Computed values

Formula & Space group & Method & Result \\
\hline
rhombohedral CoNb₄PtW₂ & R-3m & PBEsol+DMFT & largest lasting magnetic moment of any d shell in the paramagnetic regime 0.923 μ_B; largest instantaneous d-shell moment m_inst 1.731 μ_B; mass enhancement m*/m 1.762 \\
cubic TiW₄Zr & F-43m & r2SCAN & atomic volume 17.9 Å3/atom \\
Sc3AlO6 & R3 & r2SCAN & strong optical absorption onset E_onset at 10 μm⁻¹ 5.086 eV; reflectivity R(λ = 589 nm) 12.32 %; optical constant n at 589 nm 2.082; imaginary refractive index (589 nm) 0.000; optical constant n at 193 nm 2.507; imaginary refractive index (193 nm) 0.976 \\
triclinic BaO₁₆V₈ & P-1 & r²SCAN+U & atomic volume 11.7 Å3/atom \\